Calculated properties

We ran rev-vdW-DF2 on monoclinic Ba2CuAgO3 [#8] and found that its unit cell volume (Z = 2) is 305.4 Å³. When monoclinic Ba8IrZn2 [#12] is calculated with r²SCAN+rVV10, the unit cell volume (Z = 2) is 1095 Å³ and the volume per atom is 49.77 Å³. When shandite-type Rh3Pb2Se2 is calculated with r2SCAN, the unit cell volume (hexagonal axes, Z = 3) is 421.3 Å³ and the volume per atom is 20.06 Å³. When MoCo [R-3m] is calculated with PBE, the unit cell volume (hexagonal axes) is 80.36 Å³, the number of atoms in the cell is 6 and the volume per atom is 13.39 Å³.